With r²SCAN+rVV10 with HSE06 band edges, we obtain for Li on Cd's site in HgCd2Te2Se (space group Cmc21) (in the growth that favours it most) a formation energy in the 0 charge state with the Fermi level at the valence band maximum of 0.94 eV and a formation energy in the -1 charge state with the Fermi level at the valence band maximum of 0.97 eV.

With r²SCAN with HSE06 band edges, we obtain for a nitrogen substitutional on tellurium in arsenopyrite-type RuSbTe (at the defect's most favorable μ limit) a formation energy in the +3 charge state with the Fermi level at the valence band maximum of 2.97 eV, a formation energy in the +1 charge state with the Fermi level at the valence band maximum of 3.73 eV and a formation energy in the -1 charge state with the Fermi level at the valence band maximum of 5.08 eV.

With r²SCAN with HSE06 band edges, we obtain for a vacancy on the yttrium sublattice in cubic Y$_{3}$Au$_{3}$Sb$_{4}$ (space group I$\bar{4}$3d, #220) (at the defect's most favorable μ limit) (remark: further charges may be stable) a formation energy in the 0 charge state with the Fermi level at the valence band maximum of 1.72 eV, a formation energy in the -1 charge state with the Fermi level at the valence band maximum of 1.86 eV, a formation energy in the -2 charge state with the Fermi level at the valence band maximum of 2.63 eV and a formation energy in the -3 charge state with the Fermi level at the valence band maximum of 2.93 eV.

Calculations on In vacancy in In2S3 (space group I41/amd) (site 8e at 0 0.25 0.2, in the growth that favours it most) with r²SCAN with HSE06 band edges yield a formation energy in the +3 charge state with the Fermi level at the valence band maximum of -0.81 eV, a formation energy in the +2 charge state with the Fermi level at the valence band maximum of 0.23 eV, a formation energy in the +1 charge state with the Fermi level at the valence band maximum of 0.81 eV, a formation energy in the 0 charge state with the Fermi level at the valence band maximum of 2.18 eV, a formation energy in the -1 charge state with the Fermi level at the valence band maximum of 3.48 eV and a formation energy in the -3 charge state with the Fermi level at the valence band maximum of 5.42 eV.

With r²SCAN+rVV10 with HSE06 band edges, we obtain for Li on Sn's site in Bi3InSn2Se8 (space group C2/m) (in the growth that favours it most) a formation energy in the +1 charge state with the Fermi level at the valence band maximum of 0.94 eV and a formation energy in the -1 charge state with the Fermi level at the valence band maximum of 1.28 eV.

Calculations on a hydrogen interstitial defect in marrite (AgPbAsS$_{3}$) (at the defect's most favorable μ limit) with r²SCAN with HSE06 band edges yield a formation energy in the +1 charge state with the Fermi level at the valence band maximum of 0.17 eV, a formation energy in the 0 charge state with the Fermi level at the valence band maximum of 1.84 eV and a formation energy in the -1 charge state with the Fermi level at the valence band maximum of 2.86 eV.

With r²SCAN with HSE06 band edges, we obtain for Al on Ga's site in GaAl3P4 (space group P-43m) (in the growth that favours it most) a formation energy in the 0 charge state with the Fermi level at the valence band maximum of -0.03 eV.

With r²SCAN with HSE06 band edges, we obtain for P on Ge's site in Al6Ge5 (space group R-3c) (site 12c at 0 0 0.14, in the growth that favours it most) a formation energy in the +1 charge state with the Fermi level at the valence band maximum of 0.47 eV and a formation energy in the 0 charge state with the Fermi level at the valence band maximum of 1.29 eV.

Calculations on the germanium self-interstitial in α-Ga$_{4}$GeO$_{8}$ (space group C2/m, #12) (at the defect's most favorable μ limit) with r²SCAN with HSE06 band edges (remark: further charges may be stable) yield a formation energy in the +4 charge state with the Fermi level at the valence band maximum of -8.43 eV, a formation energy in the +2 charge state with the Fermi level at the valence band maximum of -3.87 eV and a formation energy in the 0 charge state with the Fermi level at the valence band maximum of 3.81 eV.

With r²SCAN with HSE06 band edges, we obtain for a vacancy on the phosphorus sublattice in cubic RhPSe (space group P2$_{1}$3, #198) (at the defect's most favorable μ limit) (remark: further charges may be stable) a formation energy in the +1 charge state with the Fermi level at the valence band maximum of 1.48 eV, a formation energy in the 0 charge state with the Fermi level at the valence band maximum of 2.33 eV and a formation energy in the -2 charge state with the Fermi level at the valence band maximum of 4.98 eV.

Calculations on a tin substitutional on bismuth in monoclinic Bi$_{2}$MgO$_{4}$ (space group C2/m, #12) (at the defect's most favorable μ limit) with r²SCAN with HSE06 band edges yield a formation energy in the 0 charge state with the Fermi level at the valence band maximum of 1.83 eV and a formation energy in the -1 charge state with the Fermi level at the valence band maximum of 3.71 eV.

Calculations on a hydrogen interstitial defect in rhombohedral In$_{6}$MoO$_{12}$ (space group R$\bar{3}$, #148) (at the defect's most favorable μ limit) with r²SCAN with HSE06 band edges (remark: further charges may be stable) yield a formation energy in the +1 charge state with the Fermi level at the valence band maximum of -2.45 eV.

Calculations on a selenium substitutional on phosphorus in orthorhombic HgPbP$_{14}$ (space group Pnma, #62) (8d site (0.14, 0.05, 0.14), growth conditions most favorable to the defect) with r²SCAN with HSE06 band edges (remark: further charges may be stable) yield a formation energy in the +1 charge state with the Fermi level at the valence band maximum of -0.26 eV, a formation energy in the 0 charge state with the Fermi level at the valence band maximum of 1.23 eV and a formation energy in the -1 charge state with the Fermi level at the valence band maximum of 2.69 eV.

With r²SCAN with HSE06 band edges, we obtain for a titanium substitutional on aluminum in monoclinic Ca$_{4}$Al$_{2}$Si$_{2}$O$_{11}$ (space group C2, #5) (at the defect's most favorable μ limit) a formation energy in the +1 charge state with the Fermi level at the valence band maximum of -3.31 eV, a formation energy in the 0 charge state with the Fermi level at the valence band maximum of 0.94 eV, a formation energy in the -1 charge state with the Fermi level at the valence band maximum of 6.49 eV, a formation energy in the -2 charge state with the Fermi level at the valence band maximum of 12.59 eV and a formation energy in the -3 charge state with the Fermi level at the valence band maximum of 18.76 eV.

With r²SCAN with HSE06 band edges, we obtain for a vacancy on the copper sublattice in tetragonal Cu$_{2}$MgSiS$_{4}$ (space group I$\bar{4}$2m, #121) (at the defect's most favorable μ limit) a formation energy in the 0 charge state with the Fermi level at the valence band maximum of 1.38 eV and a formation energy in the -1 charge state with the Fermi level at the valence band maximum of 1.60 eV.

With r²SCAN with HSE06 band edges, we obtain for a nitrogen substitutional on oxygen in monoclinic Ag$_{2}$SeO$_{3}$ (space group P2$_{1}$/c, #14) (Wyckoff position 4e at (0.31, 0.22, 0.81), chemical potentials fixed by the host's decomposition products) a formation energy in the -1 charge state with the Fermi level at the valence band maximum of 5.15 eV.

Calculations on oxygen on the nitrogen site in gamma-TaON (4i site at (0.05, 0, 0.86), under the growth conditions most favorable for the defect) with r²SCAN with HSE06 band edges (remark: further charges may be stable) yield a formation energy in the +1 charge state with the Fermi level at the valence band maximum of -2.57 eV.

With r²SCAN with HSE06 band edges, we obtain for a vacancy on the hydrogen sublattice in trigonal Sr$_{2}$MgH$_{6}$ (space group P$\bar{3}$m1, #164) (atomic chemical potentials pinned by the products of host decomposition) a formation energy in the +1 charge state with the Fermi level at the valence band maximum of -1.78 eV, a formation energy in the 0 charge state with the Fermi level at the valence band maximum of 0.79 eV and a formation energy in the -1 charge state with the Fermi level at the valence band maximum of 4.00 eV.

Calculations on the nitrogen self-interstitial in monoclinic Ca$_{4}$GeN$_{4}$ (space group P2$_{1}$/c, #14) (at the defect's most favorable μ limit) with r²SCAN with HSE06 band edges yield a formation energy in the -3 charge state with the Fermi level at the valence band maximum of 9.01 eV.

Calculations on O vacancy in clinopyroxene ZnSiO3 (space group C2/c) (site 8f at 0.12 0.09 0.64, in the growth that favours it most) with r²SCAN with HSE06 band edges (remark: further charges may be stable; From another starting structure this defect rearranged the whole cell, so a lower form exists, its energies are upper limits, and its levels may be wrong) yield a formation energy in the +2 charge state with the Fermi level at the valence band maximum of -4.35 eV, a formation energy in the +1 charge state with the Fermi level at the valence band maximum of -0.53 eV and a formation energy in the 0 charge state with the Fermi level at the valence band maximum of 1.92 eV.

With r²SCAN+rVV10 with HSE06 band edges, we obtain for a hydrogen interstitial defect in cinnabar-type HgSe (at the defect's most favorable μ limit) (remark: further charges may be stable) a formation energy in the +1 charge state with the Fermi level at the valence band maximum of 0.45 eV and a formation energy in the -1 charge state with the Fermi level at the valence band maximum of 3.15 eV.

Calculations on a fluorine substitutional on tellurium in rhombohedral BiSbTe$_{3}$ (space group R3m, #160) (Wyckoff site 3a, (x, y, z) = (0, 0, 0.39), atomic chemical potentials minimizing the defect formation energy) with r²SCAN+rVV10 with HSE06 band edges (remark: further charges may be stable) yield a formation energy in the +1 charge state with the Fermi level at the valence band maximum of 0.77 eV and a formation energy in the -1 charge state with the Fermi level at the valence band maximum of 1.95 eV.

With r²SCAN with HSE06 band edges, we obtain for interstitial H in Zn3BeO4 (space group Pmn21) (in the growth that favours it most) a formation energy in the +1 charge state with the Fermi level at the valence band maximum of -0.85 eV and a formation energy in the -1 charge state with the Fermi level at the valence band maximum of 5.64 eV.

With r²SCAN with HSE06 band edges, we obtain for a fluorine substitutional on oxygen in orthorhombic SrLaGa$_{3}$O$_{7}$ (space group Cmm2, #35) (4d site at (0.15, 0, 0.81), at the chemical potential limit giving the lowest defect formation energy) a formation energy in the +1 charge state with the Fermi level at the valence band maximum of -2.69 eV and a formation energy in the -1 charge state with the Fermi level at the valence band maximum of 5.77 eV.

With r²SCAN with HSE06 band edges, we obtain for interstitial H in Al7BN8 (space group Cm) (in the growth that favours it most) a formation energy in the -1 charge state with the Fermi level at the valence band maximum of 5.09 eV.

With r²SCAN with HSE06 band edges, we obtain for O vacancy in Ga2GeO5 (space group Cmcm) (site 8f at 0 0.31 0.59, in the growth that favours it most) a formation energy in the +2 charge state with the Fermi level at the valence band maximum of -4.97 eV.

With r²SCAN with HSE06 band edges, we obtain for a vacancy on the strontium sublattice in monoclinic SrV$_{2}$O$_{6}$ (space group C2/m, #12) (at the defect's most favorable μ limit) (remark: The perfect crystal gains by a distortion that a defect or a carrier set off in another calculation, so it is probably unstable at 0 K, and these numbers are for the undistorted form) a formation energy in the +4 charge state with the Fermi level at the valence band maximum of -2.52 eV, a formation energy in the +3 charge state with the Fermi level at the valence band maximum of -2.02 eV, a formation energy in the +2 charge state with the Fermi level at the valence band maximum of -0.64 eV, a formation energy in the +1 charge state with the Fermi level at the valence band maximum of 1.16 eV, a formation energy in the 0 charge state with the Fermi level at the valence band maximum of 2.62 eV and a formation energy in the -2 charge state with the Fermi level at the valence band maximum of 5.42 eV.

With r²SCAN with HSE06 band edges, we obtain for a carbon substitutional on oxygen in tetragonal CaAu$_{2}$O$_{4}$ (space group I4$_{1}$/a, #88) (atomic chemical potentials pinned by the products of host decomposition) a formation energy in the 0 charge state with the Fermi level at the valence band maximum of 7.08 eV, a formation energy in the -1 charge state with the Fermi level at the valence band maximum of 9.70 eV and a formation energy in the -2 charge state with the Fermi level at the valence band maximum of 12.81 eV.

With r²SCAN with HSE06 band edges, we obtain for a lithium substitutional on strontium in rhombohedral SrCaF$_{4}$ (space group R$\bar{3}$m, #166) (at the defect's most favorable μ limit) (remark: further charges may be stable) a formation energy in the 0 charge state with the Fermi level at the valence band maximum of 0.74 eV and a formation energy in the -1 charge state with the Fermi level at the valence band maximum of 3.75 eV.

Calculations on zirconium on the lanthanum site in pyrochlore-type La$_{2}$Zr$_{2}$O$_{7}$ (at the defect's most favorable μ limit) with r²SCAN with HSE06 band edges (remark: further charges may be stable) yield a formation energy in the +1 charge state with the Fermi level at the valence band maximum of -3.39 eV, a formation energy in the -1 charge state with the Fermi level at the valence band maximum of 5.43 eV, a formation energy in the -2 charge state with the Fermi level at the valence band maximum of 10.27 eV and a formation energy in the -3 charge state with the Fermi level at the valence band maximum of 14.70 eV.

With r²SCAN+rVV10 with HSE06 band edges, we obtain for a thulium substitutional on bismuth in rhombohedral Bi$_{2}$MgSe$_{4}$ (space group R$\bar{3}$m, #166) (at the defect's most favorable μ limit) a formation energy in the +2 charge state with the Fermi level at the valence band maximum of 1.23 eV and a formation energy in the 0 charge state with the Fermi level at the valence band maximum of 0.24 eV.

Calculations on a tin substitutional on bismuth in rhombohedral Bi$_{2}$ZnZrO$_{6}$ (space group R3, #146) (Wyckoff site 3a, (x, y, z) = (0, 0, 0.5), atomic chemical potentials minimizing the defect formation energy) with r²SCAN with HSE06 band edges yield a formation energy in the +1 charge state with the Fermi level at the valence band maximum of -0.98 eV, a formation energy in the 0 charge state with the Fermi level at the valence band maximum of 2.13 eV and a formation energy in the -1 charge state with the Fermi level at the valence band maximum of 4.12 eV.